{"compound": "InGa7Sb8", "space_group": "Pmm2", "system": "neutral Li interstitial, 32-atom cell", "method": "DFT-HSE06", "theoretical largest eigenvalue gap in the neighborhood of the Fermi level [eV]": 0.583, "theoretical ε(lowest unoccupied) − ε(highest occupied) [eV]": 0.000}